CaCu₂ZnAl in No. 44
functional: DFT (r2SCAN)
imaginary dielectric function ε2 (interband only) at 3 eV: 5.0
imaginary dielectric function ε2 (interband only) at 5 eV: 4.7

YSc₃Te₆ in No. 11
functional: r2SCAN+rVV10
electron effective mass: 0.93 m0

Ca2BiO2(AsO4) in Cmc21, holes
functional: r2SCAN + SOC
remark: The holes are so heavy that they may hop rather than move in bands, which the calculation assumes
Seebeck coefficient α for a doping density of 1e+18/cm³ at 900 K: 799 uV/K
Seebeck coefficient α for a doping density of 1e+19/cm³ at 900 K: 601 uV/K
Seebeck coefficient α for a doping density of 1e+20/cm³ at 900 K: 402 uV/K
Seebeck coefficient α for a doping density of 1e+21/cm³ at 900 K: 197 uV/K

cesium arsenic bromide in No. 164
functional: r2SCAN+rVV10
mean atomic volume: 33.7 A^3/atom

BaSr₂Y₆O₁₂ in No. 174
functional: DFT (r2SCAN)
electron Fröhlich coupling constant: 3.58
conduction-band polaron binding energy: 215 meV
effective LO phonon energy ħω_LO: 58 meV

TlUSeS₂ in No. 59
functional: r2SCAN+rVV10 shifted to the HSE06 gap
long-wavelength index of refraction: 3.85
electronic contribution to the dielectric constant: 14.8
n at 589 nm: 3.60
Δn (long-wavelength limit): 0.574
Δn at 589 nm: 0.488
energy at which direct absorption first reaches 1 per micrometre: 0.53 eV

W2V2STe7 in P3m1, -1% biaxial strain in the (0001) plane
functional: r2SCAN+rVV10
electronic density of states near the Fermi level (within about 0.4 eV): 0.206 states/eV per atom
electron spin polarization in an energy window around EF: -11.87 %
highest spin moment of any atom: 1.158 μ_B
energy difference ΔE with respect to the unstrained lattice: 2.644 meV atom⁻¹
⟨σ∥⟩ (tension positive): -1.635 GPa

Mg₂In₂S₅ in No. 164
functional: r2SCAN+rVV10
zz component of the Mg electric-field-gradient tensor in its principal axis system: 0.25 ×10²¹ V/m²
EFG asymmetry parameter η at the Mg site: 0.00
unsigned quadrupole coupling constant (QCC) of Mg: 1.19 MHz
Mg NQR frequency ν_NQR (highest line): 0.356 MHz
zz component of the In electric-field-gradient tensor in its principal axis system: -11.3 ×10²¹ V/m²
EFG asymmetry parameter η at the In site: 0.00

palladium(II) hexafluoroantimonate in No. 2
functional: r2SCAN+rVV10
gravimetric heat capacity at constant volume (298 K): 0.522 J/(g K)

VSn₂S₄Se₂ in No. 8, AFM, alternating (001) planes
functional: HSE06+D3(BJ)
net magnetic moment μ: 0.00 μB per atom

Ca₂LaRu in No. 62
functional: DFT (r2SCAN)
theoretical bandgap energy: 0.00 eV

Sc₂Mg₁₂N₃ in No. 164
functional: DFT-PBEsol
ρel-ph (T = 300 K, lowest-resistivity direction): 8.53 micro-ohm cm
ratio of the resistivity along the least conductive direction to that along the most conductive: 63.86
electron-phonon resistivity at 77 K in the Ziman approximation: 1.51 micro-ohm cm
phonon-limited (1/ρ)(dρ/dT) at T = 300 K: 0.382 % per K
electron mean free time in the Drude model at 300 K: 19.6 fs
Drude plasma frequency ωp from PBEsol: 4.44 eV

LiMnVF₆(110) slab in No. 102, outermost layer F, subsurface 2 F
functional: r2SCAN+U
E − E_VBM of occupied surface states: 0.84 eV
isotropic part of the surface stress tensor (positive for tension): 0.4 N/m

MgZn₂Te₃ in No. 9
functional: DD-RSH-CAM with spin-orbit coupling
theoretical bandgap energy: 2.84 eV

BaSr₂MgSi₂O₈ in No. 164, missing Mg atom (v(Mg))
functional: r2SCAN with HSE06 band edges
spectral width of the emission at T = 300 K (e⁻ capture, initial q = -1): 0.71 eV

BiInSe₂ in No. 160
functional: r2SCAN+rVV10
highest phonon frequency ω_max: 169 cm^-1
ωLO,max at Γ: 165 cm^-1
phonon band center: 87 cm^-1
Debye temperature from the mean phonon frequency: 168 K
width of the widest forbidden frequency range between phonon bands: 0 cm^-1
energy of zero-point lattice vibrations: 16.2 meV atom⁻¹

LaPdGe in No. 187
functional: DFT (r2SCAN)
unscreened free-carrier plasma energy ħω_p: 2.67 eV
lowest unscreened intraband plasma energy over electric-field directions: 1.61 eV
lowest bulk plasmon energy: 13.36 eV
negative of the ratio of the real to the imaginary part of the permittivity at 633 nm: 0.09
fraction of incident sunlight absorbed by an opaque specimen: 49 %
luminous transmittance of a 10 nm thick film: 42 %

Sb5O6(PO4) in P212121
functional: DFT (r2SCAN)
energy above the convex hull: 6 meV atom⁻¹
cohesive energy Ec: 4.41 eV atom⁻¹
mass density: 5.40 g/cm^3
ΔHf (incl. SOC): -1.620 eV atom⁻¹

Sr2SnAs2 in P4/mbm
functional: r2SCAN+rVV10
unscreened free-carrier plasma energy ħω_p: 3.40 eV
lowest bulk plasmon energy: 13.11 eV
fraction of incident sunlight absorbed by an opaque specimen: 50 %
spectral width of the hyperbolic regime: 0.00 eV
mean imaginary part of the interband dielectric function from 800 to 2500 nm: 18

Pt₈Cu₂Au in No. 12
functional: DFT (r2SCAN)
worst-axis ρ0λ: 15.6 ×10⁻¹⁶ Ω m²

BaCuFeF7 in Cc
functional: r2SCAN+U
remark: without LO-TO splitting
top zone-centre optical mode: 560 cm^-1

NaLi₂NpCl₆ in No. 146
functional: DFT (r2SCAN)
local magnetic moment on Np: 3.69 μ_B

SnMoS₄, atomically thin sheet, +0.8% in-plane biaxial strain
functional: DFT (LDA)
valence band maximum below the vacuum level: 6.19 eV

Na₂BeB₂O₅ in No. 15, Li-on-Be substitution (Li(Be))
functional: r2SCAN with HSE06 band edges
remark: further charges may be stable
spectral width of the emission at T = 300 K (e⁻ capture, initial q = 0): 0.91 eV

Sc₆SbAs₃S₂ in No. 12
functional: DFT (r2SCAN)
mean Bader effective charge QB of Sc: 1.65 e
mean Bader effective charge QB of Sb: -1.56 e
mean Bader effective charge QB of As: -1.77 e
mean Bader effective charge QB of S: -1.52 e

ZnInAlTe3Se in P1, (001) surface, ending in half a plane of In over 2 Te, from the bulk band edges
functional: r2SCAN+rVV10
valence band maximum below the vacuum level: 5.13 eV

TiMnAl in Amm2
functional: r2SCAN + SOC
total spin magnetisation (μ₀M_spin): 0.16 T

lanthanum zinc titanate in No. 14, Li-on-Zn substitution (Li(Zn)), at the defect's most favorable μ limit
functional: r2SCAN with HSE06 band edges
formation energy (charge +1, Fermi level at VBM): 0.87 eV
formation energy (charge -1, Fermi level at VBM): 1.67 eV

Pt3As2 in C2/c
functional: DFT (r2SCAN)
spectral width of the hyperbolic regime: 0.00 eV
mean imaginary part of the interband dielectric function from 800 to 2500 nm: 52

ZnZrNb2O8 in P2
functional: r2SCAN shifted to the HSE06 gap
long-wavelength index of refraction: 2.20
electronic contribution to the dielectric constant: 4.82
n at 589 nm: 2.26
Δn (long-wavelength limit): 0.128
Δn at 589 nm: 0.141
Abbe no.: 28

FeBi₂F₈(110) slab in No. 12, slab thickness = 11.5 Å
functional: r2SCAN+rVV10
valence band maximum below the vacuum level: 3.83 eV

SnSb2Te4 on In2Se3-oct
functional: r2SCAN+rVV10 with HSE06 band edges
remark: unreliable, as it has next to no gap
CBM of the top layer relative to the bottom layer: 0.776 eV